Calculated properties

Sr2MgTeO6 (space group C2/m), Te vacancy by r²SCAN with HSE06 band edges → unpaired-electron count n_unp at a net charge of -5 1, unpaired-electron count n_unp at a net charge of -6 0.00
W2N (space group #58), on the lattice of Nb2N by r2SCAN → average nearest-neighbour interatomic distance 2.033 Å, mean distance between the tungsten site and the 3 closest atoms 2.181 Å
Mo9Se11 (space group #176) by r2SCAN → average Bader charge of Mo 0.81 e, average Bader charge of Se -0.66 e
Mg4Pd7Sb4 (space group #215) by r2SCAN → crystal density 8.22 g/cm^3, cohesion energy 3.64 eV/atom, DOS(E_F) 0.304 per eV per atom
Sc6PtBi2 (space group #189) by r2SCAN → net spin moment with SOC 4.22 μB per formula unit
Nb2V3Fe (space group #166), +3% biaxial strain in the (0001) plane, other dimensions held by HSE06 → computed bandgap energy 0.0 eV
C18H8BrClF2O3 (space group #2) by r²SCAN+rVV10 → principal EFG component V_zz at the Br site 75.5 ×10²¹ V/m², quadrupole asymmetry parameter for bromine 0.11, magnitude of the Br quadrupole coupling constant 564 MHz, highest pure quadrupole resonance frequency of bromine 282 MHz, principal EFG component V_zz at the Cl site 35.7 ×10²¹ V/m², quadrupole asymmetry parameter for chlorine 0.15
InSe (0001) [P6_3/mmc] on orthorhombic SiS2 (100) by r²SCAN+rVV10 → W_sep 0.127 J/m^2, minimum interfacial distance 3.65 Å, interface dipole barrier 0.0840 eV
SrLaCuTe2Se (space group #63) by HSE06 → computed lowest direct bandgap 1.80 eV, computed E_g^SOC 1.20 eV, computed direct band gap with SOC 1.69 eV
As3Se2 (space group R-3m) by r²SCAN+rVV10 → CIE L* 74, CIELAB a* -3, CIELAB yellow-blue coordinate b* -6, chroma C* 7
Pd17Se15 (space group Pm-3m), at 300 K by r2SCAN → frequency at which the normalised accumulated lattice thermal conductivity for 100 nm crystallites reaches 50% 35 cm-1, frequency at which the normalised accumulated lattice thermal conductivity for 100 nm crystallites reaches 90% 114 cm-1
SrAgBi(010) surface (space group #62), 9.9 Å film by PBEsol → average nearest-neighbour interatomic distance 2.977 Å, film thickness t from the outermost nuclear positions 7.678 Å, smallest interatomic separation 2.871 Å